When Sc8O7 (space group Fm-3m) is calculated with PBEsol with the coupling to phonons, the electronic specific heat coefficient γ is 41.68 mJ/(mol K²).
When MnP-type PdSi (space group Pnma, No. 62) is calculated with PBEsol with the coupling to phonons, the electronic specific heat coefficient γ is 1.60 mJ/(mol K²).